Calculated properties

Crystal & Symmetry & Case & Functional & Remark & Result \\
\hline
Ta6Mn5Ru & Immm & - & r2SCAN & - & 450 nm reflectance 59 %; 550 nm reflectance 59 %; 633 nm reflectance 57 %; 650 nm reflectance 57 % \\
SnAl$_3$Sr$_4$ & Pmm2, No. 25 & - & r2SCAN & - & resistivity–mean free path product along the worst axis 90.3 ×10⁻¹⁶ Ω m²; transport spin polarization P$_t$ -17 % \\
VPu$_3$Na$_3$S$_8$ & R$\bar{3}$m, No. 166 & - & r2SCAN & - & magnitude of C$_Q$(V) 7.42 MHz; max. NQR freq. (V) 1.59 MHz \\
yttrium metaborate & P2$_1$/c, No. 14 & - & r2SCAN & - & bulk modulus K 128 GPa \\
Al$_2$Ag$_3$Ba & Cmcm, No. 63 & - & r2SCAN & - & imaginary part of the interband dielectric function at 0.5 eV 67; imaginary part of the interband dielectric function at 0.75 eV 39; imaginary part of the interband dielectric function at 1 eV 28; imaginary part of the interband dielectric function at 1.25 eV 26; imaginary part of the interband dielectric function at 1.5 eV 22; imaginary part of the interband dielectric function at 2 eV 14 \\
FeCo & Amm2 & - & r2SCAN & - & resistivity–mean free path product along the worst axis 9.44 ×10⁻¹⁶ Ω m²; transport spin polarization P$_t$ 67 % \\
ZnMg$_5$O$_6$ & C2/m, No. 12 & zinc antisite on the magnesium site, Wyckoff site 4g, x = 0, y = 0.33, z = 0, growth conditions minimizing the defect's E$_{form}$ & r²SCAN with HSE06 band edges & - & formation energy in the 0 charge state with the Fermi level at the valence band maximum 0.28 eV \\
ZnCd$_2$Te$_3$ & P3m1, No. 156 & - & revPBE0 & - & calculated direct band gap 2.416 eV \\
Zr3O3N2 & Cm & Cl on O's site, site 2a at 0.9 0 0.55 & r²SCAN with HSE06 band edges & - & ZPL (h⁺ capture at q = 0) 3.33 eV; Franck–Condon relaxation energy on hole trapping by the 0 charge state 0.88 eV; PL band maximum ħω_max for radiative capture of a VBM hole in charge state 0 2.45 eV; full width at half maximum of the emission band at 300 K for hole capture at charge 0 0.57 eV \\
GaAgC$_4$N$_4$ & P$\bar{4}$3m, No. 215 & - & PBEsol & - & static dielectric constant ε$_0$ 3.1 \\
MgCdO2 & Pna21 & - & r2SCAN & - & ρ$_{calc}$ 5.06 g/cm^3; cohesive energy (E$_{coh}$) 4.14 eV atom⁻¹ \\
Mn$_2$MgF$_6$ & P4$_2$/mnm, No. 136 & - & HSE06 & - & calculated energy band gap 5.21 eV \\
yttrium monoselenide on gallium nitride (0001) & - & - & r²SCAN with HSE06 band edges & this method failed its lab check & n-SBH 0.01 eV; p-SBH 3.15 eV \\
Au$_2$Ag$_9$Pd & P4/mmm, No. 123 & - & r2SCAN & - & elastic stiffness constant C$_{11}$ 143 GPa; elastic stiffness constant C$_{12}$ 102 GPa; elastic stiffness constant C$_{13}$ 105 GPa; elastic stiffness constant C$_{33}$ 142 GPa; elastic stiffness constant C$_{44}$ 51.0 GPa; elastic stiffness constant C$_{66}$ 47.7 GPa \\
Sr3Pd2Au2Ge4 & Immm & - & r2SCAN & - & electric field gradient V$_{zz}$ at Pd 10.5 ×10²¹ V/m²; EFG asymmetry (Pd) 0.39; magnitude of C$_Q$(Pd) 167 MHz; max. NQR freq. (Pd) 48.8 MHz \\
RuFe$_8$Mo$_3$ & P3m1, No. 156 & - & r2SCAN & - & local magnetic moment on Ru 1.00 μ_B \\